r2SCAN+rVV10 run on C12H11Br2CuN3 [P21] finished: modulus of rigidity = 4.6 GPa, elastic modulus = 12.3 GPa, Poisson's ratio = 0.33, ρ_calc = 2.21 g cm⁻³, bulk modulus = 11.6 GPa, elastic anisotropy index Aᵁ = 1.5
r2SCAN+U run on ZrV2O4 [Cmmm] finished: modulus of rigidity = 81 GPa, elastic modulus = 195 GPa
r2SCAN meta-GGA run on SrNiCuAl5 [Imm2] finished: modulus of rigidity = 63.8 GPa, elastic modulus = 153 GPa, Poisson's ratio = 0.20, ρ_calc = 4.07 g cm⁻³, bulk modulus = 83.2 GPa, elastic anisotropy index Aᵁ = 0.10
r2SCAN meta-GGA run on Ti4Mn6GeSi [P-3m1] finished: modulus of rigidity = 98 GPa, elastic modulus = 223 GPa